Computed values

r²SCAN gives a neutral missing K atom in antifluorite potassium hexachloropalladate(IV) (potassium-rich environment) a formation energy of 5.91 eV.